Simulation summary

tetragonal SrCuZnSi2 in No. 119 was studied in r2SCAN, where its mean Bader charge (Sr) equals 1.35 e, its mean Bader charge (Cu) equals -0.21 e, its mean Bader charge (Zn) equals 0.08 e and its mean Bader charge (Si) equals -0.61 e.
Within r2SCAN+rVV10, monoclinic Lu2ZrS5 in No. 12 is found to have a volume of 24 Å³ per atom.
tetragonal TiV4Cr in No. 123 was studied in r2SCAN, where its mean Bader basin volume (Ti) equals 12.4 Å³, its mean Bader basin volume (V) equals 14.4 Å³ and its mean Bader basin volume (Cr) equals 14.5 Å³.
Ca2AlTiSi2O9F in P1 was studied in r2SCAN, where its highest polar longitudinal frequency equals 1029 cm-1.